Computed values

According to DFT-r2SCAN, C2Cr4PZn in P-6m2, No. 187 has an electronic density of states at the Fermi level N(E_F) of 0.61 per eV per atom.
At the DFT-r2SCAN level, Au3Ba5 in C2/m, No. 12 shows an electronic density of states at the Fermi level N(E_F) of 0.90 per eV per atom.
At the DFT-r2SCAN level, AlCa2Ge4Zn3 in P-4m2, No. 115 shows an electronic density of states at the Fermi level N(E_F) of 0.16 per eV per atom.
According to DFT-r2SCAN, β-Ni3Sb has an electronic density of states at the Fermi level N(E_F) of 0.61 per eV per atom.
According to r2SCAN+rVV10, CuRbSTe2Zr in Cmcm, No. 63 has an electronic density of states at the Fermi level N(E_F) of 0.026 per eV per atom.
At the r2SCAN+rVV10 level, InSTe in Cmcm, No. 63 shows an electronic density of states at the Fermi level N(E_F) of 0.16 per eV per atom.
According to DFT-r2SCAN, Ga5MgNi2 in Immm, No. 71 has an electronic density of states at the Fermi level N(E_F) of 0.34 per eV per atom.
At the DFT-r2SCAN level, CaAg2Ga6 in Immm shows an electronic density of states at the Fermi level N(E_F) of 0.37 per eV per atom.
At the DFT-r2SCAN level, Sc3HfTi2N6 in C2/m shows an electronic density of states at the Fermi level N(E_F) of 0.31 per eV per atom.
According to DFT-r2SCAN, Al4La3Pt4 in Immm, No. 71 has an electronic density of states at the Fermi level N(E_F) of 0.43 per eV per atom.
At the DFT-r2SCAN level, UPt2Ge2 in P4/nmm shows an electronic density of states at the Fermi level N(E_F) of 0.45 per eV per atom.
At the DFT-r2SCAN level, La2ZnAl7 in P-4m2 shows an electronic density of states at the Fermi level N(E_F) of 0.46 per eV per atom.
At the DFT-r2SCAN level, Cu3MnS2Te2 in Cmm2, No. 35 shows an electronic density of states at the Fermi level N(E_F) of 0.37 per eV per atom.
At the DFT-r2SCAN level, Co2Si2Tb in I4/mmm, No. 139 shows an electronic density of states at the Fermi level N(E_F) of 0.44 per eV per atom.
At the DFT-r2SCAN level, Al2KRbSn2 in P4mm, No. 99 shows an electronic density of states at the Fermi level N(E_F) of 0.18 per eV per atom.
According to DFT-r2SCAN, Pt7InBi2P2 in I4/mmm has an electronic density of states at the Fermi level N(E_F) of 0.25 per eV per atom.
According to DFT-r2SCAN, Hf4InRh5 in P4/mmm, No. 123 has an electronic density of states at the Fermi level N(E_F) of 0.64 per eV per atom.
At the DFT-r2SCAN level, Pd7Cu4Ag in C2/m shows an electronic density of states at the Fermi level N(E_F) of 0.71 per eV per atom.
According to DFT-r2SCAN, Ti2SbS in R3m has an electronic density of states at the Fermi level N(E_F) of 0.65 per eV per atom.
At the DFT-r2SCAN level, AgAl2Pd in P4/mmm, No. 123 shows an electronic density of states at the Fermi level N(E_F) of 0.20 per eV per atom.
According to DFT-r2SCAN, La2IrPt3Ga4 in P-4m2 has an electronic density of states at the Fermi level N(E_F) of 0.65 per eV per atom.
At the DFT-r2SCAN level, Pd5Pt4Si4 in I4/m shows an electronic density of states at the Fermi level N(E_F) of 0.23 per eV per atom.
At the DFT-r2SCAN level, In2STi6 in P-62m, No. 189 shows an electronic density of states at the Fermi level N(E_F) of 0.66 per eV per atom.
At the DFT-r2SCAN level, Au6BaSb2 in P4/mmm, No. 123 shows an electronic density of states at the Fermi level N(E_F) of 0.25 per eV per atom.
According to DFT-r2SCAN, AlNi2Sc6 in Immm, No. 71 has an electronic density of states at the Fermi level N(E_F) of 0.79 per eV per atom.
At the r2SCAN+rVV10 level, Ba2CrTe3 in Pnma, No. 62 shows an electronic density of states at the Fermi level N(E_F) of 0.45 per eV per atom.
At the DFT-r2SCAN level, Ba2Ag3ZnIn4 in P-4m2 shows an electronic density of states at the Fermi level N(E_F) of 0.57 per eV per atom.
According to r2SCAN+rVV10, P2Te in C2/m, No. 12 has an electronic density of states at the Fermi level N(E_F) of 0.32 per eV per atom.
According to DFT-r2SCAN, Sc3AlSi2 in Immm has an electronic density of states at the Fermi level N(E_F) of 0.56 per eV per atom.
According to DFT-r2SCAN, MgYZr2 in P4mm, No. 99 has an electronic density of states at the Fermi level N(E_F) of 1.03 per eV per atom.
At the DFT-r2SCAN level, MnMoTiW in F-43m, No. 216 shows an electronic density of states at the Fermi level N(E_F) of 0.53 per eV per atom.
At the DFT-r2SCAN level, Al8Ga3La3 in Immm, No. 71 shows an electronic density of states at the Fermi level N(E_F) of 0.29 per eV per atom.